1. C12H10O16Tb2 [P-1]: r²SCAN+rVV10 elastic constant (C24) 31.0 GPa, elastic constant (C25) -1.6 GPa, elastic constant (C26) 20.3 GPa, elastic constant (C34) -8.5 GPa, elastic constant (C35) -18.3 GPa, elastic constant (C36) 7.5 GPa
2. C2H6Hg [P21/c]: r²SCAN+D3(BJ) (remark: doubtful) lattice constant c 7.397 Å